Simulation summary

* Y5B [P63/mmc]: r²SCAN unit cell volume (Z = 2) 351.1 Å³
* Sr4Sc2C [#141]: PET-MAD-S 1.6 (machine-learned potential) volume of the unit cell (28 atoms) 987.4 Å³
* Na2PtH4 [#123]: r²SCAN cell volume V (Z = 1) 87.78 Å³, volume per atom 12.54 Å³
* Ni2Mn3W(PO4)6 [#1]: r²SCAN+U conventional cell volume 440.3 Å³, number of atoms in the cell 36
* Li2SrNb2O7 [#139]: SevenNet-0 (machine-learned potential) conventional cell volume 297.3 Å³, number of atoms in the cell 24
* Nb10W [#12]: HSE06 cell volume 387.0 Å³, number of atoms in the cell 22, volume per atom 17.59 Å³
* CrWN2 [Cmcm]: r²SCAN cell volume 162.9 Å³, number of atoms in the cell 16
* Sr2AgBiS4 [#10]: r²SCAN+rVV10 unit cell volume (8 atoms) 197.1 Å³, volume per atom 24.64 Å³
* Sn6STe5 [#164]: SG4 conventional cell volume 350.8 Å³, number of atoms in the cell 12, volume per atom 29.23 Å³
* Al4NPAs2 [#25]: GFN1-xTB (tight binding) unit cell volume 149.9 Å³, number of formula units Z 1, volume per atom 18.74 Å³
* Ca3AgIn2 [#123]: PET-OMAD-S (machine-learned potential) cell volume (Z = 1) 157.7 Å³
* Fe2Co2N [#123]: MACE-MPA-0 (machine-learned potential) volume of the unit cell 52.55 Å³, number of atoms in the cell 5
* ZrSSe [#160]: rev-vdW-DF2 unit cell volume (hexagonal axes, 9 atoms) 213.9 Å³
* bct Sn [#139]: PBEsol unit cell volume (2 atoms) 52.60 Å³
* Ni3RhGa4 [#146]: r²SCAN volume of the conventional unit cell (hexagonal axes) 306.5 Å³, number of atoms in the cell 24
* Ti2ZnGa [#123]: r²SCAN cell volume V 62.16 Å³, number of formula units Z 1, volume per atom 15.54 Å³
* WV3O8 [#65]: SevenNet-l3i5 (machine-learned potential) unit-cell volume 264.5 Å³, number of atoms in the cell 24
* Zr5Ru4Co [P4/mmm]: SevenNet-l3i5 (machine-learned potential) conventional cell volume (Z = 1) 174.0 Å³
* La3Zr2TaN6 [#12]: r²SCAN volume of the unit cell 340.1 Å³, number of formula units Z 2
* ScNi3 [#221]: r²SCAN unit cell volume (4 atoms) 49.56 Å³, volume per atom 12.39 Å³
* BaSrPb6 [Fm-3m]: PBE+D3(BJ) unit cell volume 1040 Å³, number of formula units Z 4
* Ga3AlO6 [#8]: r²SCAN volume of the conventional unit cell 203.4 Å³, number of formula units Z 2
* As2SeTe2 [#166]: PBE+D4 cell volume V (hexagonal axes, 15 atoms) 387.5 Å³, volume per atom 25.83 Å³
* LaAgF4 [#11]: r²SCAN unit-cell volume 177.0 Å³, number of atoms in the cell 12